{"formula": "orthorhombic Ca5LaPd6", "sg": "Cmmm", "xc": "DFT (r2SCAN)", "bulk modulus [GPa]": 61}
{"formula": "inverse spinel nickel gallate", "sg": "Imma", "xc": "r2SCAN+U", "electrons per atom (filled shells, O 2p)": 5.0, "band centre from the valence band top (filled shells, O 2p) [eV]": -3.57}